DFT results

Y3Ni3Cu (Cmcm); DFT-r2SCAN; unit cell volume: 516.3 Å³; number of atoms in the cell: 28
TiNa6Cl8 (R-3m, #166); r²SCAN+U; volume of the conventional unit cell (hexagonal axes): 1048 Å³; number of formula units Z: 3
AlAs (Cmcm); DFT-PBE (remark: doubtful); conventional cell volume (8 atoms): 150.0 Å³
Al3NiRu2 (P-3m1, #164); SevenNet-l3i5 (machine-learned potential); unit cell volume (6 atoms): 78.36 Å³
CuSbS (Pmn2_1, #31); DFT-r2SCAN; conventional cell volume (6 atoms): 117.9 Å³
Sr2CdUO6 (P21/c); DFT-HSE06; unit cell volume: 298.8 Å³; number of atoms in the cell: 20; volume per atom: 14.94 Å³
GaN (P-6m2, #187); DFT (LDA) (remark: doubtful: it relaxed to a cell whose proportions differ from the given one's by over 8%); conventional cell volume: 50.31 Å³; number of atoms in the cell: 4
Hf3Te2 (I4/mmm); r²SCAN+D3(BJ); unit-cell volume (Z = 2): 246.5 Å³